Computed values

When a ruthenium/zinc oxide (0001) Schottky junction is calculated with r²SCAN, the interfacial energy is 2.53 J/m2. When a rhenium trioxide/SiGe (110) Schottky junction is calculated with r²SCAN, the interfacial energy is -2.73 J/m2.